DFT results

Within r2SCAN meta-GGA, SrRu2B2 (space group I4/mmm) is found to have a Re(ε) at 633 nm of 7.7 and an imaginary part of the dielectric function at 633 nm of 8.3.

CdGeP₂ chalcopyrite (-1% biaxial strain in the (110) plane) was studied in rMGGAC, where its calculated E_gap equals 1.88 eV. Measurements on unstrained CdGeP2 (chalcopyrite, I-42d) find a band gap of 1.72 eV (298 K, direct).

Within r²SCAN with HSE06's shift, glassy Te-Si-In (31 at.% Si and 11 at.% In, balance Te) (remark: a learned potential made the glass) is found to have a n at 1550 nm of 3.103.

The (10-10) surface of MgLaZn (space group P-62m) (6.4 Å film) was studied in r²SCAN+SOC (remark: doubtful), where its mean density of states in a window of roughly ±0.2 eV centred on E_F equals 0.997 states/eV per atom.

La2PuTaN5 (space group Cmc21) was studied in r2SCAN meta-GGA, where its closest Ta–N contact distance equals 1.92 Å, its closest Pu–N contact distance equals 2.28 Å and its closest La–N contact distance equals 2.50 Å.

Within r2SCAN meta-GGA, TiFeAs (space group P6̄2m, #189) is found to have a modulus of rigidity of 87 GPa and a Young's modulus of 219 GPa.

Within r2SCAN meta-GGA, TiMoN₂ (space group P4/mmm, #123) is found to have a Drude plasma frequency of 6.13 eV, a Fermi velocity v_F (rms) of 5.49 ×10⁵ m/s, a resistivity–mean free path product (ρλ) of 7.32 ×10⁻¹⁶ Ω m², a minimum plasma energy ħω_p of 5.98 eV, a largest intraband plasma frequency of 6.43 eV and a ρλ product along the best axis of 6.86 ×10⁻¹⁶ Ω m².

Within r2SCAN meta-GGA, the Zr₄Co₂In₄Sn(1 0 0) surface (space group P2/m, #10) (terminated by half a plane of Sn, with In beneath) is found to have a work function Φ of 4.59 eV.

The (10-11) surface of Er5NiPb3 (space group P63/mcm) (ending in half a plane of Er2Ni over Pb) was studied in r2SCAN meta-GGA, where its work function Φ equals 3.38 eV.

L10 TiAl was studied in r2SCAN meta-GGA, where its bulk modulus K equals 115 GPa. When TiAl (γ, P4/mmm) is measured, the bulk modulus is 110 GPa (298 K).

Interstitial silver (Agᵢ) in zinc-blende ZnSe was studied in the study of a defect (r²SCAN, against HSE06's band edges), where its ΔH_f of the defect at E_F = E_VBM + E_g/2 in its most favorable growth limit equals 1.63 eV and its interstitial E_f at E_F = E_g/2 (elemental chemical potential) equals 1.63 eV.

Cmc21 MoP2(010) on Im-3m Ta(110) was studied in r²SCAN+rVV10, where its separation work equals 3.82 J/m2, its shortest nearest-neighbor distance across the interface equals 2.41 Å and its work function difference (MoP₂ minus Ta) equals 0.03 eV.

C₆H₈N₂O₃ (space group P1̄, #2) was studied in r²SCAN+rVV10, where its occupation n_2p per N atom equals 3.8 and its centroid of the occupied N 2p PDOS (E_VBM = 0) equals -4.99 eV.

LaY₂Cu (space group P4mm, #99) was studied in BEEF-vdW (remark: without LO-TO splitting), where its ω_max(Γ) equals 133 cm-1.

Ba₄AlBi₈ (space group Pmm2, #25) was studied in r²SCAN+rVV10, where its occupied Bi 6p band centre relative to E_F equals -2.25 eV.

K2Nd2US6 (space group C2/m) was studied in r²SCAN+rVV10, where its hole mass along the b-axis equals 9.3 m₀ and its m_h* along a equals 23 m₀.

NaYSeTe (space group R3m, #160) was studied in vdW-DF-C09, where its frequency of the lowest Γ-point optical mode (negative values denote imaginary frequencies) equals 109.1 cm-1.

Within r²SCAN+rVV10 with HSE06 band edges, a carbon-on-oxygen substitution (C_O) in alpha-PtO₂ (space group P6₃mc, #186) (site 2b at 1/3 2/3 0.39, in equilibrium with the phases into which the crystal would decompose) (remark: further charges may be stable) is found to have a defect formation energy at the valence band maximum (q = 0) of 5.83 eV and a defect formation energy at the valence band maximum (q = -1) of 8.04 eV.

Within r²SCAN+U, a random substitutional alloy of YV₀.₅Cr₀.₅O₃ (space group Pnma, #62) is found to have a heat of mixing of 2.2 meV/atom, an Ω (regular solution model) of 0.044 eV per shared site, a net spin magnetic moment per atom of 0.00 Bohr magnetons per atom, a theoretical density of 5.64 g cm⁻³ and a unit-cell volume increase over the Vegard value of -0.3 %.

Within r²SCAN+U+rVV10, Cu₃O₂(AsF₆) (space group C2/m, #12) is found to have a net magnetization of 0.17 Bohr magnetons per atom.

A potassium-on-barium substitution (K_Ba) in Ba₂CaF₆ (space group Immm, #71) was studied in HSE06 hybrid DFT, where its E(−/0) - E_VBM equals 1.45 eV and its E_CBM - E(−/0) equals 7.21 eV.

K₂La₄Cu₄S₉ (space group C2/m, #12) was studied in r²SCAN shifted to the HSE06 gap, where its calculated absorption onset energy minus bandgap equals 0.78 eV, its threshold energy for direct absorption of 10 per micrometer equals 3.14 eV, its linear absorption coefficient (direct transitions, 589 nm) equals 0.35 per μm and its theoretical maximum power conversion efficiency of a 0.5 μm thick solar cell from direct absorption equals 10.3 %.

Ag₂NiCr₃Se₈ (space group R3̄m, #166) was studied in r2SCAN meta-GGA, where its product of resistivity and electron mean free path along the least favourable axis equals 41.8 ×10⁻¹⁶ Ω m² and its current spin polarisation P equals 44 %.

Within r²SCAN and r²SCAN+rVV10, Ca(SCN)2·4H2O (space group P3221) is found to have a static dielectric constant ε_0 of 6.0.

Ca₁₀(AsO₄)₆S (space group P3̄, #147) was studied in r2SCAN meta-GGA, where its unsigned quadrupole coupling constant (QCC) of S equals 5.38 MHz and its highest S NQR frequency equals 2.69 MHz.

Within r²SCAN+rVV10, C10H15NO3 (space group P21) is found to have an effective mass of electrons of 6.00 m₀.

Within r²SCAN+rVV10, TlGdMnS₃ (space group Cmcm, #63) is found to have an unsigned on-site spin magnetic moment (Gd, w/ SOC) of 6.94 μ_B and an unsigned on-site spin magnetic moment (Mn, w/ SOC) of 3.97 μ_B.

Within r²SCAN+U, CaMo₃(BO₃)₄ (space group C2, #5) is found to have a max. phonon frequency of 1432 cm-1, a maximum longitudinal phonon frequency at the Gamma point of 1432 cm-1, a mean phonon frequency of 526 cm-1, a Debye temperature from the mean lattice vibrational frequency of 1009 K, a width of the largest phonon bandgap of 189 cm-1 and an E_ZPE of 97.8 meV/atom.

a film of TiN(100) on BaCu₂O₂(101), lattice match 2 was studied in r²SCAN+rVV10 with HSE06 band edges (remark: this method failed a lab check: a barrier's change between two metals on one substrate), where its Schottky barrier height for electrons equals 0.254 eV and its Schottky barrier height for holes equals 2.33 eV.

Within r²SCAN+rVV10 shifted to the HSE06 gap, Cs₄AuBr₃ (space group Cmmm, #65) is found to have a threshold energy for direct absorption of 1 per micrometer of 4.10 eV, a calculated absorption onset energy minus bandgap of 0.14 eV, a threshold energy for direct absorption of 10 per micrometer of 4.12 eV, a linear absorption coefficient (direct transitions, 589 nm) of 0.00 per μm and a theoretical maximum power conversion efficiency of a 0.5 μm thick solar cell from direct absorption of 0.0 %.

r-BN was studied in r²SCAN+rVV10, where its electron DOS effective mass equals 1.6 m₀, its effective density of states in the conduction band at 300 K equals 5.1e+19 cm⁻³, its m_h equals 0.94 m₀, its valence band DOS mass equals 6.0 m₀ and its N_v at 300 K equals 3.7e+20 cm⁻³.

Within r2SCAN meta-GGA, K₂Mn₂US₆ (space group C2/m, #12) is found to have a calculated electronic band gap E_g with SOC included of 0.00 eV.